Computed values

1. In31AsTe32S16 [Cm]: HSEsol volume of the conventional unit cell (Z = 2) 5162 Å³
2. cubic IrPS [P2₁3]: DFT (r2SCAN) volume of the conventional unit cell 182.1 Å³, number of atoms in the cell 12
3. orthorhombic Fe₃ScO₆ [Pna2₁]: DFT (r2SCAN) unit-cell volume 440.4 Å³, number of atoms in the cell 40
4. tetragonal Sn₂CS₂ [I4/mmm]: r2SCAN+D3(BJ) conventional cell volume (Z = 2) 179.8 Å³
5. monoclinic In₇AlAs₂Sb₆ [Pm]: DFT (r2SCAN) unit cell volume 523.1 Å³, number of formula units Z 1
6. orthorhombic Sr₃GeO [Pnma]: DFT (PBEsol) volume of the unit cell (20 atoms) 504.4 Å³
7. rhombohedral InGa₂AlSb₄ [R3m]: r2SCAN+rVV10 unit-cell volume (hexagonal axes) 723.6 Å³, number of atoms in the cell 24
8. ilmenite-type cadmium metastannate: DFT (PBE) unit cell volume (hexagonal axes) 408.4 Å³, number of atoms in the cell 30
9. Tl4BaV2O8 [Cm]: r2SCAN+rVV10 unit-cell volume (Z = 2) 578.1 Å³
10. orthorhombic CaPtO₃ [Cmcm]: r2SCAN, at 300 K with vibrations cell volume 231.0 Å³, number of atoms in the cell 20
11. monoclinic Cs₆GaBAs₄ [C2]: PET-OMat-S (machine-learned potential) (remark: doubtful: it relaxed to a cell whose proportions differ from the given one's by over 8%) unit-cell volume 1065 Å³, number of atoms in the cell 24
12. hexagonal LaCu₃Au₂ [P6/mmm]: DFT (r2SCAN) conventional cell volume 107.2 Å³, number of formula units Z 1